{"formula": "CuGa3As2Se2", "sg": "P-4m2", "case": "Si on Ga's site, site 1d at 0 0 0.5, in the growth that favours it most", "xc": "r2SCAN with HSE06 band edges", "defect formation energy of the +1 charge state for E_F at the valence band edge [eV]": -0.09, "defect formation energy of the 0 charge state for E_F at the valence band edge [eV]": 0.87}